First-principles data

According to r2SCAN+rVV10, Ba2La2Sb2O [I4/mmm, no. 139] has an E_above_hull of 18 meV atom⁻¹, an E_coh of 4.87 eV per atom, a DOS at the Fermi level of 0.68 per eV per atom, a Sommerfeld constant without mass enhancement of 11.20 mJ/(mol K²), a density of 5.96 g/cm3 and a formation energy E_f calculated with spin–orbit coupling (SOC) of -1.825 eV per atom. According to r2SCAN, La4SiO8 [Pnma, no. 62] has a heat capacity at 50 K and constant volume of 51 J/(mol K), a heat capacity at 100 K and constant volume of 124 J/(mol K), a heat capacity at 200 K and constant volume of 213 J/(mol K), a heat capacity at 298 K and constant volume of 256 J/(mol K), a heat capacity at 600 K and constant volume of 303 J/(mol K) and a heat capacity at 1000 K and constant volume of 316 J/(mol K). According to r2SCAN, CoAl3 [Cmcm] has an E_above_hull of 39 meV atom⁻¹, an E_coh of 4.20 eV per atom, a DOS at the Fermi level of 0.23 per eV per atom, a Sommerfeld constant without mass enhancement of 2.16 mJ/(mol K²) and a density of 4.26 g/cm3. At the r2SCAN level, NbW5Mo2 [I4/mmm, no. 139] shows an E_above_hull of 24 meV atom⁻¹, an E_coh of 7.22 eV per atom, a DOS at the Fermi level of 0.42 per eV per atom, a Sommerfeld constant without mass enhancement of 7.92 mJ/(mol K²), a density of 15.58 g/cm3 and a formation energy E_f calculated with spin–orbit coupling (SOC) of -0.021 eV per atom.